With DFT (r2SCAN), we obtain for cubic TiCo2Cu (space group Fm-3m, No. 225) a density of 7.85 g/cm³, a cohesive energy of 4.58 eV/atom and a states at Fermi level of 0.566 per eV per atom.
Calculations on tetragonal BaNb4O6 (space group P4/mmm, No. 123) with DFT (r2SCAN) yield a density of 6.96 g/cm³, an energy above competing phases of -3 meV/atom, a cohesive energy of 6.74 eV/atom and a states at Fermi level of 0.21 per eV per atom.
Calculations on amorphous Sb58Se42 with r2SCAN+rVV10 (remark: a learned potential made the glass) yield a density of 5.62 g/cm³.
Calculations on monoclinic Fe2Co2B (space group P2_1/m, No. 11) with DFT (r2SCAN) yield a density of 7.97 g/cm³, an energy above competing phases of 30 meV/atom, a cohesive energy of 5.21 eV/atom and a states at Fermi level of 0.36 per eV per atom.
Calculations on orthorhombic BiSbS3 (space group Pmn2_1, No. 31) with r2SCAN+D3(BJ) yield a density of 5.696 g/cm³, a mean distance to the nearest neighbour of 2.568 Å, a lattice constant a of 3.910 Å, a lattice constant b of 11.47 Å, a lattice constant c of 11.10 Å and a mean distance from the S site to its first shell of neighbours of 2.658 Å.
Calculations on cubic NiCu3 (space group Pm-3m, No. 221) with DFT (r2SCAN) yield a density of 9.30 g/cm³, an energy above competing phases of 32 meV/atom, a cohesive energy of 4.05 eV/atom and a states at Fermi level of 0.47 per eV per atom.
Calculations on ScNi4Si2 (space group P42/mnm) with DFT (r2SCAN) yield a density of 6.39 g/cm³, an energy above competing phases of 39 meV/atom, a cohesive energy of 5.22 eV/atom and a states at Fermi level of 0.79 per eV per atom.
Calculations on monoclinic MnAu6Cd (space group C2/m, No. 12) with DFT (PBEsol) yield a density of 16.59 g/cm³, a mean distance to the nearest neighbour of 2.838 Å, a lattice constant a of 9.157 Å, a lattice constant b of 4.035 Å, a lattice constant c of 8.156 Å and a β of the conventional cell of 116.3 °.